[r²SCAN] Ag5BiSe6 in C2/m: electrons per atom (filled shells, Ag 4d) = 9.7, band centre from the Fermi level (filled shells, Ag 4d) = -4.11 eV, electrons per atom (filled shells, Bi 6s) = 1.9, band centre from the Fermi level (filled shells, Bi 6s) = -10.66 eV, electrons per atom (filled shells, Bi 6p) = 2.3, electrons per atom (filled shells, Se 4p) = 4.6